Within DFT (r2SCAN), EuHfO3Cl (space group C2/m) is found to have a magnetic polarization J of 0.69 T.
Within DFT (r2SCAN), Fe2Ni5Cu (space group I4/mmm) is found to have a magnetic polarization J of 1.29 T and a spin polarization P at the Fermi energy of -41 %.
Ag4MnCl6F (space group F-43m) was studied in r2SCAN+U+rVV10, where its magnetic polarization J equals 0.15 T and its spin polarization P at the Fermi energy equals 100 %.
Within DFT (r2SCAN), MgZrNi10 (space group Pmmm) is found to have a magnetic polarization J of 0.32 T and a spin polarization P at the Fermi energy of -49 %.